| compound | symmetry | theory | result |
|---|---|---|---|
| strontium calcium telluride (SrCa2Te3) | P-3m1, No. 164 | r²SCAN shifted to the HSE06 gap + SOC | calculated onset above band gap 1.10 eV; onset of direct absorption at 10 per μm 3.37 eV; direct absorption at 589 nm 0.00 per μm; efficiency of an ideal solar cell 0.5 μm thick by direct absorption 1.9 % |
| C10H6I2 | Cc, No. 9 | r²SCAN+rVV10 shifted to the HSE06 gap | calculated onset above band gap 0.07 eV; onset of direct absorption at 10 per μm 3.21 eV; direct absorption at 589 nm 0.86 per μm; efficiency of an ideal solar cell 0.5 μm thick by direct absorption 16.7 % |
| CsGdZnTe3 | Cmcm | r²SCAN+rVV10 shifted to the HSE06 gap | calculated onset above band gap 0.19 eV; onset of direct absorption at 10 per μm 2.75 eV; direct absorption at 589 nm 0.00 per μm; efficiency of an ideal solar cell 0.5 μm thick by direct absorption 15.0 % |
| Cs2PdI2Cl2 | Pmm2, No. 25 | r²SCAN+rVV10 shifted to the HSE06 gap | calculated onset above band gap 0.70 eV; onset of direct absorption at 10 per μm 3.14 eV; direct absorption at 589 nm 0.00 per μm; efficiency of an ideal solar cell 0.5 μm thick by direct absorption 4.5 % |
| potassium plutonium zirconium selenide (K2Pu2ZrSe6) | C2/m, No. 12 | r²SCAN+rVV10 shifted to the HSE06 gap | calculated onset above band gap 0.90 eV; onset of direct absorption at 10 per μm 2.56 eV; direct absorption at 589 nm 0.051 per μm; efficiency of an ideal solar cell 0.5 μm thick by direct absorption 9.6 % |
| sodium bismuth hydride (Na4BiH) | C2/m, No. 12 | r²SCAN+rVV10 shifted to the HSE06 gap | calculated onset above band gap 0.19 eV; onset of direct absorption at 10 per μm 1.73 eV; direct absorption at 589 nm 32 per μm; efficiency of an ideal solar cell 0.5 μm thick by direct absorption 27.2 % |
| calcium silver plutonium chloride (CaAg2PuCl8) | P2/m, No. 10 | r²SCAN+rVV10 shifted to the HSE06 gap | calculated onset above band gap 0.01 eV; onset of direct absorption at 10 per μm 1.25 eV; direct absorption at 589 nm 7.8 per μm; efficiency of an ideal solar cell 0.5 μm thick by direct absorption 33.0 % |
| C23H12OS2 | C2 | r²SCAN+rVV10 shifted to the HSE06 gap | calculated onset above band gap 0.04 eV; direct absorption at 589 nm 0.00 per μm; efficiency of an ideal solar cell 0.5 μm thick by direct absorption 22.3 % |
| aluminum bismuth antimonide (Al2BiSb) | I-42d, No. 122 | r²SCAN+rVV10 shifted to the HSE06 gap | calculated onset above band gap 0.07 eV; onset of direct absorption at 10 per μm 2.25 eV; direct absorption at 589 nm 5.5 per μm; efficiency of an ideal solar cell 0.5 μm thick by direct absorption 29.5 % |
| thallium magnesium gallium oxide (TlMgGaO4) | R3m, No. 160 | r²SCAN shifted to the HSE06 gap | calculated onset above band gap 0.50 eV; onset of direct absorption at 10 per μm 3.65 eV; direct absorption at 589 nm 0.00 per μm; efficiency of an ideal solar cell 0.5 μm thick by direct absorption 7.4 % |
| barium magnesium tin telluride (BaMgSnTe3) | P2_1/m, No. 11 | r²SCAN+rVV10 shifted to the HSE06 gap | calculated onset above band gap 0.27 eV; onset of direct absorption at 10 per μm 2.53 eV; direct absorption at 589 nm 0.00 per μm; efficiency of an ideal solar cell 0.5 μm thick by direct absorption 15.2 % |
| CuP3O9 | P2_12_12_1, No. 19 | r²SCAN shifted to the HSE06 gap | calculated onset above band gap 0.01 eV; onset of direct absorption at 10 per μm 2.52 eV; direct absorption at 589 nm 0.00 per μm; efficiency of an ideal solar cell 0.5 μm thick by direct absorption 15.8 % |
| francium gold chloride (Fr2AuCl5) | I4mm, No. 107 | r²SCAN+rVV10 shifted to the HSE06 gap | calculated onset above band gap 0.34 eV; onset of direct absorption at 10 per μm 2.08 eV; direct absorption at 589 nm 27 per μm; efficiency of an ideal solar cell 0.5 μm thick by direct absorption 14.4 % |
| NiTeO4 | Imma | r²SCAN+U+rVV10 shifted to the HSE06 gap | calculated onset above band gap 0.89 eV; onset of direct absorption at 10 per μm 4.20 eV; direct absorption at 589 nm 0.00 per μm; efficiency of an ideal solar cell 0.5 μm thick by direct absorption 2.5 % |
| TlOsOCl4 | C2/m, No. 12 | r²SCAN+rVV10 shifted to the HSE06 gap | calculated onset above band gap 0.06 eV; efficiency of an ideal solar cell 0.5 μm thick by direct absorption 30.1 % |
| CaAgSeI | R-3m, No. 166 | r²SCAN+rVV10 shifted to the HSE06 gap | calculated onset above band gap 0.07 eV; onset of direct absorption at 10 per μm 3.78 eV; direct absorption at 589 nm 0.00 per μm; efficiency of an ideal solar cell 0.5 μm thick by direct absorption 10.8 % |
| chromium titanium oxide (CrTiO4) | P2/c, No. 13 | r²SCAN+U shifted to the HSE06 gap | calculated onset above band gap 0.15 eV; onset of direct absorption at 10 per μm 1.77 eV; direct absorption at 589 nm 28 per μm; efficiency of an ideal solar cell 0.5 μm thick by direct absorption 25.1 % |
| CsKGeSe3 | C2/m | r²SCAN+rVV10 shifted to the HSE06 gap | calculated onset above band gap 0.30 eV; onset of direct absorption at 10 per μm 3.39 eV; direct absorption at 589 nm 0.00 per μm; efficiency of an ideal solar cell 0.5 μm thick by direct absorption 6.8 % |
| dibismuth triselenide | C2/m, No. 12 | r²SCAN+rVV10 shifted to the HSE06 gap | calculated onset above band gap 0.45 eV; onset of direct absorption at 10 per μm 1.77 eV; direct absorption at 589 nm 30 per μm; efficiency of an ideal solar cell 0.5 μm thick by direct absorption 20.7 % |
| copper fluoride (Cu2F5) | P-1, No. 2 | r²SCAN shifted to the HSE06 gap | calculated onset above band gap 0.00 eV; onset of direct absorption at 10 per μm 0.63 eV; direct absorption at 589 nm 25 per μm; efficiency of an ideal solar cell 0.5 μm thick by direct absorption 19.3 % |
| Th2N2Te | I4/mmm | r²SCAN shifted to the HSE06 gap | calculated onset above band gap 0.10 eV; onset of direct absorption at 10 per μm 2.96 eV; direct absorption at 589 nm 0.00 per μm; efficiency of an ideal solar cell 0.5 μm thick by direct absorption 12.8 % |
| cesium thallium silver bromide (CsTlAg2Br6) | R3, No. 146 | r²SCAN+rVV10 shifted to the HSE06 gap | calculated onset above band gap 0.26 eV; onset of direct absorption at 10 per μm 1.84 eV; direct absorption at 589 nm 3.4 per μm; efficiency of an ideal solar cell 0.5 μm thick by direct absorption 26.2 % |
| lithium manganese chromium oxide (Li2Mn3CrO8) | C2/m, No. 12 | r²SCAN+U shifted to the HSE06 gap | calculated onset above band gap 0.60 eV; onset of direct absorption at 10 per μm 4.22 eV; direct absorption at 589 nm 0.00 per μm; efficiency of an ideal solar cell 0.5 μm thick by direct absorption 7.5 % |
| Bi2TeS5 | Cmcm, No. 63 | r²SCAN shifted to the HSE06 gap + SOC | calculated onset above band gap 0.17 eV; onset of direct absorption at 10 per μm 0.93 eV; direct absorption at 589 nm 29 per μm; efficiency of an ideal solar cell 0.5 μm thick by direct absorption 17.8 % |
| barium plutonium titanium oxide (BaPuTiO6) | P-31c, No. 163 | r²SCAN shifted to the HSE06 gap | calculated onset above band gap 0.04 eV; onset of direct absorption at 10 per μm 3.12 eV; direct absorption at 589 nm 0.00 per μm; efficiency of an ideal solar cell 0.5 μm thick by direct absorption 8.5 % |
| LaCdSbO | P4/nmm, No. 129 | r²SCAN shifted to the HSE06 gap | calculated onset above band gap 0.85 eV; onset of direct absorption at 10 per μm 2.38 eV; direct absorption at 589 nm 0.11 per μm; efficiency of an ideal solar cell 0.5 μm thick by direct absorption 11.3 % |
| Ga3AsTe2Se | Cm, No. 8 | r²SCAN+rVV10 shifted to the HSE06 gap | calculated onset above band gap 0.39 eV; onset of direct absorption at 10 per μm 2.54 eV; direct absorption at 589 nm 2.6 per μm; efficiency of an ideal solar cell 0.5 μm thick by direct absorption 23.0 % |
| Ge2SeS | R3m, No. 160 | r²SCAN+rVV10 shifted to the HSE06 gap | calculated onset above band gap 1.10 eV; onset of direct absorption at 10 per μm 2.42 eV; direct absorption at 589 nm 1.6 per μm; efficiency of an ideal solar cell 0.5 μm thick by direct absorption 6.8 % |
| sodium chromium protactinium oxide (NaCr2PaO8) | I-4m2, No. 119 | r²SCAN shifted to the HSE06 gap | calculated onset above band gap 0.11 eV; onset of direct absorption at 10 per μm 2.61 eV; direct absorption at 589 nm 0.00 per μm; efficiency of an ideal solar cell 0.5 μm thick by direct absorption 10.0 % |
| Na3Fe2SnO6 | C2 | r²SCAN+U shifted to the HSE06 gap | calculated onset above band gap 0.00 eV; onset of direct absorption at 10 per μm 1.94 eV; efficiency of an ideal solar cell 0.5 μm thick by direct absorption 11.8 % |
| potassium yttrium telluride (KYTe2) | R-3m, No. 166 | r²SCAN+rVV10 shifted to the HSE06 gap | calculated onset above band gap 1.05 eV; onset of direct absorption at 10 per μm 3.08 eV; direct absorption at 589 nm 0.00 per μm; efficiency of an ideal solar cell 0.5 μm thick by direct absorption 2.5 % |
| potassium cobalt chromium sulfide (KCo2Cr3S8) | C2/m, No. 12 | r²SCAN shifted to the HSE06 gap | calculated onset above band gap 0.31 eV; onset of direct absorption at 10 per μm 2.04 eV; direct absorption at 589 nm 17 per μm; efficiency of an ideal solar cell 0.5 μm thick by direct absorption 18.6 % |